First-principles data

## orthorhombic KNa₂GaO₃ [#62]
r2SCAN results
crystallographic density D_x: 3.34 g cm⁻³
E_compound − E_competing phases: -10 meV per atom
atomisation energy per atom: 3.87 eV/atom

## trigonal Sc₄Ta₃N₅ [#164]
PBEsol results
crystallographic density D_x: 9.00 g cm⁻³
density of states at the Fermi level: 0.22 per eV per atom

## tetragonal SrRh₂Sb₂ [#129], without spin polarization
PBE results
crystallographic density D_x: 7.89 g cm⁻³
atomisation energy per atom: 4.38 eV/atom
density of states at the Fermi level: 0.76 per eV per atom

## hexagonal BaLaAgCl₆ [#174]
r2SCAN results
crystallographic density D_x: 4.21 g cm⁻³
E_compound − E_competing phases: 13 meV per atom
atomisation energy per atom: 4.20 eV/atom

## orthorhombic NaLi₃N₄ [#47]
r2SCAN results
crystallographic density D_x: 1.92 g cm⁻³
E_compound − E_competing phases: 30 meV per atom
atomisation energy per atom: 3.40 eV/atom
density of states at the Fermi level: 0.20 per eV per atom

## hexagonal GdIr₅ [#191]
r2SCAN results
crystallographic density D_x: 17.91 g cm⁻³
E_compound − E_competing phases: 125 meV per atom
atomisation energy per atom: 6.90 eV/atom
density of states at the Fermi level: 1.22 per eV per atom

## orthorhombic SrHgHf₂O₆ [#44]
r²SCAN+rVV10 results
crystallographic density D_x: 9.33 g cm⁻³
E_compound − E_competing phases: 58 meV per atom
atomisation energy per atom: 6.37 eV/atom

## B2 OsSi
r2SCAN results
crystallographic density D_x: 14.33 g cm⁻³
E_compound − E_competing phases: 27 meV per atom
atomisation energy per atom: 6.74 eV/atom
density of states at the Fermi level: 0.13 per eV per atom
measured: density = 13.98 g/cm³ (CsCl type)

## tetragonal RbYbBr₃ [#127]
r²SCAN+rVV10 results
crystallographic density D_x: 4.81 g cm⁻³
E_compound − E_competing phases: 17 meV per atom
atomisation energy per atom: 3.62 eV/atom

## rhombohedral KPbHS₂ [#160]
r²SCAN+rVV10 results
crystallographic density D_x: 4.29 g cm⁻³
E_compound − E_competing phases: 93 meV per atom
atomisation energy per atom: 3.23 eV/atom

## tetragonal Cu₂AuVSe₄ [#111]
r2SCAN results
crystallographic density D_x: 6.13 g cm⁻³
E_compound − E_competing phases: 32 meV per atom
atomisation energy per atom: 3.73 eV/atom

## Cs2AgAu [Fm-3m]
r²SCAN+rVV10 results
crystallographic density D_x: 6.14 g cm⁻³
atomisation energy per atom: 2.22 eV/atom